{"compound": "NaFeGaH6", "space_group": "P312, #149", "method": "DFT (r2SCAN)", "enthalpy of formation [eV atom⁻¹]": -0.07}
{"compound": "Ba2HfSe2S2", "space_group": "I4/mmm, #139", "system": "K at the Ba position (KBa), under the most favorable growth conditions for the defect", "method": "r2SCAN+rVV10 with HSE06 band edges", "remark": "further charges may be stable", "defect formation energy of the +1 charge state for E_F at the valence band edge [eV]": 1.79, "defect formation energy of the 0 charge state for E_F at the valence band edge [eV]": 0.93, "defect formation energy of the -1 charge state for E_F at the valence band edge [eV]": 1.12}
{"compound": "K2Sb(SO4)F3", "space_group": "P2_12_12_1, #19", "method": "DFT (r2SCAN)", "sulfur 3p occupation number per atom": 1.2, "DOS-weighted average of E − E_VBM over occupied S 3p states [eV]": -5.90, "oxygen 2p occupation number per atom": 4.9, "DOS-weighted average of E − E_VBM over occupied O 2p states [eV]": -2.70, "fluorine 2p occupation number per atom": 5.7, "DOS-weighted average of E − E_VBM over occupied F 2p states [eV]": -3.36}
{"compound": "PtHI", "space_group": "Ama2, #40", "method": "r2SCAN+rVV10", "E_above_hull [meV atom⁻¹]": 13, "crystal binding energy relative to isolated atoms [eV atom⁻¹]": 3.39, "theoretical density [g cm⁻³]": 8.38, "formation enthalpy with spin-orbit coupling [eV atom⁻¹]": -0.049}
{"compound": "Al2GeO5", "space_group": "C2/c", "method": "DFT (r2SCAN)", "G-modulus [GPa]": 138, "Young's modulus E [GPa]": 347}
{"compound": "NaScTi2O6", "space_group": "R3, #146", "method": "HSE06+BSE", "binding energy of the lowest Q = 0 exciton [eV]": 0.937, "photon energy of the first optically allowed exciton resonance [eV]": 4.093, "BSE refractive index at 589 nm": 2.344}
{"compound": "BN", "space_group": "F-43m", "system": "Be on B's site next to a vacancy of N", "method": "DFT (r2SCAN)", "(2+/+) CTL above the VBM [eV]": 0.37, "(+/0) CTL above the VBM [eV]": 0.65, "acceptor ionization energy (0/−) [eV]": 4.51}
{"compound": "Y6CO5", "space_group": "C2/m, #12", "method": "DFT (r2SCAN)", "bare plasma frequency ω_pl [eV]": 5.40, "root-mean-square Fermi velocity [×10⁵ m/s]": 7.72, "resistivity–mean free path product (ρλ) [×10⁻¹⁶ Ω m²]": 13.5, "minimum plasma frequency [eV]": 5.25, "highest plasma frequency ω_p in any direction [eV]": 5.57, "ρλ product along the best axis [×10⁻¹⁶ Ω m²]": 12.8}
{"compound": "VSbSe3", "space_group": "Pnma, #62", "method": "r2SCAN+rVV10", "mean-field estimate of the ordering temperature [K]": 1240, "Curie-Weiss temperature θ_CW [K]": 1240, "energy span of the magnon dispersion [meV]": 553}
{"compound": "amorphous 81.5SiO2–8.7Al2O3–9.8GeO2 (mol%)", "method": "r2SCAN with HSE06's shift", "remark": "a learned potential made the glass", "computed optical band gap (Tauc) [eV]": 6.195, "refractive index n at λ = 633 nm": 1.501}
{"compound": "Mg3La3Zn2Al", "space_group": "P-62m, #189", "method": "DFT (r2SCAN)", "theoretical density [g cm⁻³]": 4.644, "average nearest-neighbor distance ⟨d_NN⟩ [Å]": 3.042, "unit-cell parameter a [Å]": 7.535, "lattice constant c [Å]": 4.707, "mean distance d_avg of the 11 nearest atoms from the La site [Å]": 3.435}
{"compound": "AgMnTe2", "space_group": "P1, #1", "method": "r2SCAN+rVV10", "shortest Mn–Te bond length [Å]": 2.68, "shortest Ag–Te bond length [Å]": 2.75}
{"compound": "LuInO3", "space_group": "P6_3cm, #185", "method": "DFT (r2SCAN)", "r2SCAN phonon thermal conductivity in the a direction at 300 K from Boltzmann transport theory [W m-1 K-1]": 8.84, "κ_ph(300 K) parallel to b from the Peierls–Boltzmann equation at the r²SCAN level [W m-1 K-1]": 8.84, "κ_L,c(300 K) from DFT (r2SCAN) + phonon BTE [W m-1 K-1]": 10.70, "phonon MFP at 50% of cumulative κ_L at 300 K from the Boltzmann transport equation with r2SCAN [nm]": 115.3, "κ_L (avg., isotopically pure, 300 K, r2SCAN-BTE) [W m-1 K-1]": 9.48, "τ_4ph⁻¹/τ_tot⁻¹ for heat-carrying modes (r2SCAN-BTE, T = 300 K) [%]": 3.9}
{"compound": "alpha-KHF2", "space_group": "I4/mcm, #140", "method": "GW (G₀W₀@r2SCAN)", "computed E_g (direct) [eV]": 12.25, "quasiparticle weight at the valence band maximum": 0.83, "spectral weight of the quasiparticle peak at the CBM": 0.91}
{"compound": "MgAl2S4", "space_group": "Pnma", "system": "N on S's site, site 4c at 0.42 0.25 0.29", "method": "hybrid DFT (HSE06)", "remark": "further charges may be stable", "acceptor ionization energy (0/−) [eV]": 0.67, "(0/−) CTL below the CBM [eV]": 3.39}
{"compound": "Sr2CuF6", "space_group": "Cmce, #64", "method": "r2SCAN+rVV10", "bulk modulus K [GPa]": 76}
{"compound": "ScFeSi", "space_group": "Pnma, #62", "method": "DFT (r2SCAN)", "Δa/a_0 in percent at a ΔV/V_0 of 1%": 0.26, "axial strain ε_b (%) at a volume strain of 1%": 0.45, "Δc/c (%) per 1% ΔV/V": 0.30}
{"compound": "CaSb2O4", "space_group": "C2/m, #12", "system": "conduction-band electrons", "method": "r2SCAN+SOC", "S (300 K, doping 1e+18 cm⁻³) [uV/K]": -581, "S (300 K, doping 1e+19 cm⁻³) [uV/K]": -384, "S (300 K, doping 1e+20 cm⁻³) [uV/K]": -195, "S (300 K, doping 1e+21 cm⁻³) [uV/K]": -71}
{"compound": "Ba2GeSe4", "space_group": "P2_1/m, #11", "system": "conduction-band electrons", "method": "r2SCAN+SOC", "S (300 K, doping 1e+18 cm⁻³) [uV/K]": -442, "S (300 K, doping 1e+19 cm⁻³) [uV/K]": -255, "S (300 K, doping 1e+20 cm⁻³) [uV/K]": -120, "S (300 K, doping 1e+21 cm⁻³) [uV/K]": -25}
{"compound": "CaYSe2", "space_group": "P4/mmm, #123", "method": "DFT (r2SCAN)", "unit-cell parameter a [Å]": 4.117, "lattice constant c [Å]": 5.830, "theoretical density [g cm⁻³]": 4.822, "average nearest-neighbor distance ⟨d_NN⟩ [Å]": 2.911}
{"compound": "Tl2Ni3Fe3Te6", "space_group": "P-6, #174", "method": "DFT (r2SCAN)", "theoretical density [g cm⁻³]": 7.54, "energy relative to the most stable decomposition products [meV atom⁻¹]": 43, "crystal binding energy relative to isolated atoms [eV atom⁻¹]": 3.44, "DOS at E_F [per eV per atom]": 0.32}
{"compound": "TiSnO3", "space_group": "P21/m", "system": "Ti vacancy", "method": "hybrid DFT (HSE06)", "remark": "further charges may be stable", "(+/0) CTL above the VBM [eV]": 0.44, "donor ionization energy (+/0) [eV]": 2.65, "(0/2−) CTL above the VBM [eV]": 0.79, "(0/2−) CTL below the CBM [eV]": 2.29, "(2−/4−) CTL above the VBM [eV]": 2.31, "(2−/4−) CTL below the CBM [eV]": 0.78}
{"compound": "HgCdTe2", "space_group": "Pmn2_1, #31", "system": "N at the Te position (NTe), 2a site (0, 0.42, 0.87), most favorable growth conditions for the defect", "method": "r2SCAN+rVV10 with HSE06 band edges", "defect formation energy of the +1 charge state for E_F at the valence band edge [eV]": 4.40, "defect formation energy of the 0 charge state for E_F at the valence band edge [eV]": 4.03, "defect formation energy of the -1 charge state for E_F at the valence band edge [eV]": 4.06}
{"compound": "InGaAs2", "space_group": "I-42d", "system": "at 300 K", "method": "r2SCAN+rVV10", "frequency below which phonons contribute 50% of κ_L [cm^-1]": 39, "frequency below which phonons contribute 90% of κ_L [cm^-1]": 102}
{"compound": "BaAl2O4", "space_group": "P212121", "system": "(010) surface, ending in Ba2O2 over 2 Al and, on the other side, ending in 2 Al over 2 O, pattern: 1 of 2 that end so", "method": "DFT (r2SCAN)", "mean E_surf [J m-2]": 1.22, "energy of filled surface states above the top of the valence band [eV]": 0.88, "tensile surface stress averaged over both faces and all in-plane directions [N/m]": -0.1}
{"compound": "hexagonal CaH2", "system": "initial space group P63/mmc", "method": "DFT (r2SCAN)", "median optical transition energy [eV]": 5.768}
{"compound": "CaSn4Se5", "space_group": "Immm, #71", "method": "r2SCAN+SOC", "remark": "The undoped crystal's own electrons and holes change the coefficient by 10 μV/K or more up to 10¹⁸ per cm³ at 300 K, up to 10¹⁹ at 600 K and up to 10¹⁹ at 900 K, and the second set's often at heavier doping and lower temperature too. Those values hang on the gap, and on giving electrons and holes the same relaxation time. r2SCAN usually makes a gap too narrow. HSE06 gives these bands a gap of 0.23 eV", "intrinsic conductivity per unit relaxation time (σ/τ) at T = 300 K [×10¹⁸ per Ω m s]": 0.12, "intrinsic conductivity per unit relaxation time (σ/τ) at T = 600 K [×10¹⁸ per Ω m s]": 1.1, "intrinsic conductivity per unit relaxation time (σ/τ) at T = 900 K [×10¹⁸ per Ω m s]": 3.1}
{"compound": "ZrFeCo", "space_group": "Imma, #74", "method": "DFT (r2SCAN)", "bulk modulus K [GPa]": 146}
{"compound": "La6MgSn2S14", "space_group": "P3, #143", "method": "DFT (r2SCAN)", "remark": "signs depend on the cell's orientation", "ionic contribution to the Pockels coefficient r33 [pm/V]": 1.62, "ionic contribution to the Pockels coefficient r13 [pm/V]": -1.37, "ionic contribution to the Pockels coefficient r51 [pm/V]": -0.15, "ionic contribution to the Pockels coefficient r41 [pm/V]": 0.12, "ionic contribution to the Pockels coefficient r22 [pm/V]": -0.03, "ionic contribution to the Pockels coefficient r11 [pm/V]": 0.01}
{"compound": "PtAu2Zn", "space_group": "Cmm2, #35", "method": "BEEF-vdW", "cell volume per atom [Å³/atom]": 16.9}
{"compound": "NiTaF6", "space_group": "Fm-3m, #225", "system": "same cell size and shape as PdTaF6", "method": "r2SCAN+rVV10", "net magnetic moment μ [μB per atom]": 0.13}
{"compound": "WZn7", "space_group": "Fm-3m, #225", "method": "DFT (r2SCAN)", "Voigt-Reuss-Hill Poisson ratio ν_VRH": 0.308, "v_L (polycrystal) [km s⁻¹]": 4.599, "v_t (polycrystal) [km s⁻¹]": 2.423, "elastic Debye temperature θ_D [K]": 332.5}